Calculated properties

We ran r²SCAN on monoclinic CsCd(CO3)2 in C2/c and found that its magnetic moment is 0.10 Bohr magnetons per atom.
When KRbNaHoF6 in P4/nmm is calculated with HSE06, the magnetic moment is 0.40 Bohr magnetons per atom.
We ran r2SCAN+U on monoclinic Be2MnCl6 in C2/c and found that its magnetic moment is 0.00 Bohr magnetons per atom.
We ran PBEsol on cubic HfMnCoRh in F-43m and found that its magnetic moment is 1.22 Bohr magnetons per atom.
We ran r2SCAN+rVV10 on triclinic CsNiThSe3 in P-1 and found that its magnetic moment is 0.00 Bohr magnetons per atom.
When Ni3Nb7O20 in P-1 is calculated with r²SCAN (remark: the magnetic order is undecided), the magnetic moment is 0.07 Bohr magnetons per atom.
We ran rev-vdW-DF2 on Zr2VCrGe2 in Immm (remark: doubtful) and found that its magnetic moment is 0.06 Bohr magnetons per atom.
We ran r2SCAN+rVV10 on Y2C3Sb in P21/c and found that its magnetic moment is 0.00 Bohr magnetons per atom.
We ran SOGGA on Co2PtPd in Pmmm (on the lattice of Co2PtCu) and found that its magnetic moment is 1.05 Bohr magnetons per atom.
When cubic Sr16Ge15VO48 in Fm-3m is calculated with r2SCANh (remark: the magnetic order is undecided), the magnetic moment is 0.01 Bohr magnetons per atom.
We ran r2SCAN+rVV10 on monoclinic AuSbS2 in P21/m and found that its magnetic moment is 0.00 Bohr magnetons per atom.
When orthorhombic U2PtSi3 in Pmm2 is calculated with r²SCAN, the magnetic moment is 0.00 Bohr magnetons per atom.
We ran r²SCAN on orthorhombic Mn2Fe2Rh5Hg3 in Cmme (remark: the magnetic order is undecided) and found that its magnetic moment is 1.53 Bohr magnetons per atom.
We ran r²SCAN on tetragonal Fe2Co4AlZn in P4/nmm and found that its magnetic moment is 1.30 Bohr magnetons per atom.
When hexagonal CoNi5 in P-6m2 is calculated with HSE06, the magnetic moment is 1.04 Bohr magnetons per atom.
When Ti3SiO in Cmcm is calculated with r²SCAN, the magnetic moment is 0.00 Bohr magnetons per atom.
We ran r²SCAN on Ti4CuAl11 in I4/mmm and found that its magnetic moment is 0.00 Bohr magnetons per atom.
When tetragonal MnFe3Al4 in I4/mmm is calculated with r²SCAN, the magnetic moment is 0.71 Bohr magnetons per atom.
We ran r²SCAN on SrNiUS4 in P21/m and found that its magnetic moment is 0.17 Bohr magnetons per atom.
When spinel CdAl2S4 in Fd-3m is calculated with HSEsol, the magnetic moment is 0.00 Bohr magnetons per atom.
We ran LDA+U on monoclinic Au2Co2TeO6 in C2/m and found that its magnetic moment is 0.54 Bohr magnetons per atom.
When Mg3TeO6 in R-3 is calculated with HSE06+D3, the magnetic moment is 0.00 Bohr magnetons per atom.
We ran r2SCAN+rVV10 on rhombohedral Na2TcI6 in R-3 and found that its magnetic moment is 0.00 Bohr magnetons per atom.
When Nd2Rh2Al in Immm (at 5 GPa) is calculated with r²SCAN, the magnetic moment is 1.32 Bohr magnetons per atom.
We ran BLYP on tetragonal Co3Pt2Al (110) in P4/mmm (7.6 Å film) and found that its magnetic moment is 0.87 Bohr magnetons per atom.
We ran r²SCAN on tetragonal Pd2CuCd in I4/mmm and found that its magnetic moment is 0.00 Bohr magnetons per atom.
When orthorhombic nickel(II) phosphate in Cmce is calculated with r2SCAN+U (remark: the magnetic order is undecided), the magnetic moment is 0.15 Bohr magnetons per atom.
We ran PBEsol on monoclinic K3GdF6 in P21/c and found that its magnetic moment is 0.70 Bohr magnetons per atom.
We ran r²SCAN on monoclinic Ag3BiF7 in Cm and found that its magnetic moment is 0.00 Bohr magnetons per atom.
When Hf3FeCo8 in R3m is calculated with r²SCAN, the magnetic moment is 1.07 Bohr magnetons per atom.
When monoclinic HfMoSb4 in Cm is calculated with HSE06, the magnetic moment is 0.00 Bohr magnetons per atom.
When monoclinic Y2PaRh2 in C2/c is calculated with r²SCAN (remark: the magnetic order is undecided), the magnetic moment is 0.05 Bohr magnetons per atom.